Simulation summary

1. YMn4Se8 (R-3m): r²SCAN intraband plasma frequency 2.01 eV, rms band velocity at the Fermi level 3.23 ×10⁵ m/s, ρ0 × λ 42.2 ×10⁻¹⁶ Ω m², min. plasma freq. 1.66 eV, maximum plasma frequency 2.16 eV, resistivity scaling figure of merit ρλ for the best axis 37.7 ×10⁻¹⁶ Ω m²
2. In2TiY2 (Immm, no. 71): GGA-PBEsol (remark: without LO-TO splitting) highest optical phonon frequency at Γ 226 cm-1